Simulation summary

- GaZnRh4Sc2 (P4/mmm), neutral Sc antisite on the Ga site, supercell size: 32 atoms: DFT (PBEsol) near-Fermi-level density of states (DOS, window half-width ≈ 0.4 eV) 0.325 states/eV per atom
- 4Hb-TaS2 (P63/mmc): DFT-LDA near-Fermi-level density of states (DOS, window half-width ≈ 0.4 eV) 0.524 states/eV per atom
- Co4NiPtGa6 (I4/mmm): MVS near-Fermi-level density of states (DOS, window half-width ≈ 0.4 eV) 0.423 states/eV per atom
- ZnTi10Sb5 (C2), neutral Ti antisite on the Sb site (next to 10 Ti), supercell size: 32 atoms: DFT-LDA (remark: doubtful: the average over energy may be far from the value at the Fermi level itself, and can even change the other way) near-Fermi-level density of states (DOS, window half-width ≈ 0.4 eV) 1.023 states/eV per atom
- Ir3Sc3Ge2Si (P31m), Pd dopant on an Ir site, on 1 of 9 sublattice sites: DFT (PBEsol) near-Fermi-level density of states (DOS, window half-width ≈ 0.4 eV) 0.390 states/eV per atom
- InCu4 (C2/c): DFT (PBEsol) near-Fermi-level density of states (DOS, window half-width ≈ 0.4 eV) 0.296 states/eV per atom
- Ru3Nb2Y (P4/mmm), neutral Nb interstitial, supercell size: 24 atoms: optB88-vdW near-Fermi-level density of states (DOS, window half-width ≈ 0.4 eV) 0.824 states/eV per atom
- CoPtGe2 (P21/m), neutral Ge vacancy (6-fold site), 32-atom cell: MS-B86bl near-Fermi-level density of states (DOS, window half-width ≈ 0.4 eV) 0.425 states/eV per atom
- Al5N2Sb2P (Cm): HISS near-Fermi-level density of states (DOS, window half-width ≈ 0.4 eV) 0.115 states/eV per atom
- Y4GeBiSe2 (P2/m), P dopant on a Bi site, on 1 of 4 sublattice sites: DFT-LDA near-Fermi-level density of states (DOS, window half-width ≈ 0.4 eV) 0.273 states/eV per atom
- CuNi2Ta (Pmmn): vdW-DF3-opt2 near-Fermi-level density of states (DOS, window half-width ≈ 0.4 eV) 0.576 states/eV per atom
- TiGe2 (P21/m): DFT (PBEsol) (remark: doubtful: the average over energy may be far from the value at the Fermi level itself, and can even change the other way) near-Fermi-level density of states (DOS, window half-width ≈ 0.4 eV) 0.388 states/eV per atom
- PdTa2Ti5 (Fmm2), neutral Ti vacancy (site 1 of 3), supercell size: 32 atoms: r2SCAN meta-GGA near-Fermi-level density of states (DOS, window half-width ≈ 0.4 eV) 1.275 states/eV per atom
- Ta2Te3 (P21/m): DFT (PBEsol) near-Fermi-level density of states (DOS, window half-width ≈ 0.4 eV) 0.405 states/eV per atom
- MnH2 (I4/mmm): DFT (PBEsol) (remark: not the ground state) near-Fermi-level density of states (DOS, window half-width ≈ 0.4 eV) 0.702 states/eV per atom
- Pt9Ti2Ge (P4/mmm), neutral Ti vacancy, supercell size: 24 atoms: rev-vdW-DF2 near-Fermi-level density of states (DOS, window half-width ≈ 0.4 eV) 0.552 states/eV per atom